DFT results

| formula | space group | functional | interband part of Im ε(ω) at a photon energy of 0.5 eV | interband part of Im ε(ω) at a photon energy of 0.75 eV | interband part of Im ε(ω) at a photon energy of 1 eV | interband part of Im ε(ω) at a photon energy of 1.25 eV | interband part of Im ε(ω) at a photon energy of 1.5 eV | interband part of Im ε(ω) at a photon energy of 2 eV |
|---|---|---|---|---|---|---|---|---|
| CmCu2P2 | P-3m1 | r2SCAN | 18 | 9.0 | 6.0 | 4.5 | 4.9 | 11 |
| NiRu2Si | P4/mmm | r2SCAN | 63 | 60 | 40 | 32 | 30 | 23 |